{"formula": "Ta2ZrN3", "sg": "P-62m", "xc": "DFT-r2SCAN", "cell volume V [Å³]": 70.64, "number of atoms in the cell": 6}
{"formula": "CaAlMn2Bi4", "sg": "Pmm2", "xc": "DFT-PBEsol", "cell volume V (Z = 1) [Å³]": 197.5}
{"formula": "AuIn3As2Se2", "sg": "P-4m2", "xc": "DFT (LDA)", "unit cell volume [Å³]": 218.9, "number of atoms in the cell": 8, "volume per atom [Å³]": 27.37}
{"formula": "Bi4Ti3O12", "sg": "P-1", "xc": "DFT-PBEsol", "unit-cell volume (19 atoms) [Å³]": 244.0, "volume per atom [Å³]": 12.84}
{"formula": "InGa3Te4", "sg": "P3m1", "xc": "PBE+D3(BJ)", "unit cell volume [Å³]": 249.0, "number of atoms in the cell": 8, "volume per atom [Å³]": 31.13}
{"formula": "Th2GeI2", "sg": "R-3m", "xc": "rVV10", "unit cell volume (hexagonal axes) [Å³]": 533.5, "number of formula units Z": 3}
{"formula": "GeSi3", "sg": "P-6m2", "xc": "Tersoff (force field)", "unit cell volume [Å³]": 165.1, "number of atoms in the cell": 8, "volume per atom [Å³]": 20.64}
{"formula": "LiAgCeCl6", "sg": "P312", "xc": "r2SCAN+rVV10", "unit cell volume [Å³]": 222.4, "number of atoms in the cell": 9}
{"formula": "orthorhombic Bi2Se3", "xc": "DFT-PBE", "unit-cell volume [Å³]": 609.5, "number of atoms in the cell": 20}
{"formula": "V6CuTeSe", "sg": "P-6", "xc": "DFT-PBEsol", "unit cell volume (9 atoms) [Å³]": 128.4}
{"formula": "AcInSe2", "sg": "R-3m", "xc": "DFT-r2SCAN", "volume of the unit cell (hexagonal axes, Z = 3) [Å³]": 411.0}
{"formula": "Na2DyTcO6", "sg": "P2_1/c", "xc": "DFT-r2SCAN", "unit-cell volume [Å³]": 249.2, "number of atoms in the cell": 20}
{"formula": "Heusler CuAuZn2", "sg": "Fm-3m", "xc": "DFT-r2SCAN", "volume of the conventional unit cell [Å³]": 226.2, "number of formula units Z": 4, "volume per atom [Å³]": 14.14}
{"formula": "Sc4BN5", "sg": "R-3m", "xc": "DFT-PBE", "volume of the conventional unit cell (hexagonal axes) [Å³]": 309.6, "number of formula units Z": 3}
{"formula": "Ta2W3Au2", "sg": "I4/mmm", "xc": "DFT-PBEsol", "volume of the conventional unit cell [Å³]": 230.4, "number of atoms in the cell": 14, "volume per atom [Å³]": 16.46}
{"formula": "Cu2B2Se3S", "sg": "C2", "xc": "DFT-r2SCAN", "unit-cell volume [Å³]": 258.2, "number of atoms in the cell": 16}
{"formula": "β-Rb2C2O4", "xc": "r2SCAN+rVV10", "volume of the unit cell (Z = 2) [Å³]": 249.3, "volume per atom [Å³]": 15.58}
{"formula": "SnC", "sg": "Pmma", "xc": "rev-vdW-DF2", "volume of the conventional unit cell [Å³]": 148.8, "number of formula units Z": 4}
{"formula": "Sc3Ga2N5", "sg": "I4/mmm", "xc": "DFT-PBEsol", "volume of the conventional unit cell [Å³]": 212.3, "number of formula units Z": 2}
{"formula": "C40 NbSi2", "xc": "DFT (LDA)", "unit cell volume [Å³]": 127.3, "number of atoms in the cell": 9}
{"formula": "Hf4TiV", "sg": "Amm2", "xc": "DFT-PBEsol", "unit-cell volume (12 atoms) [Å³]": 233.0}
{"formula": "TiNbO4", "sg": "I-4m2", "xc": "DFT-PBEsol", "unit cell volume [Å³]": 145.7, "number of atoms in the cell": 12}
{"formula": "wurtzite ZnO", "xc": "DFT (LDA)", "volume of the conventional unit cell (4 atoms) [Å³]": 45.44, "volume per atom [Å³]": 11.36}
{"formula": "Ba2AgSi", "sg": "R3m", "xc": "PET-OMAD-S (machine-learned potential)", "conventional cell volume (hexagonal axes, 12 atoms) [Å³]": 474.5}